DFT results

InGaAsP [P-4m2], +1.5% uniaxial strain along [001] | HSE06 hybrid DFT | avg. transverse strain ε_T -0.481 %
Ca3ZnGe5O14 [P321], at 300 K | r2SCAN meta-GGA | cutoff frequency for 50% of the phonon heat transport 69 1/cm | cutoff frequency for 90% of the phonon heat transport 313 1/cm
monoclinic Pm3CO2 [C2/c, #15] | anisotropic Eliashberg theory in r²SCAN | anisotropic Migdal–Eliashberg critical temperature T_c calculated with r²SCAN 0.4 K
MnWO4 [P21/c] | r²SCAN+U | m_e* 0.59 m_e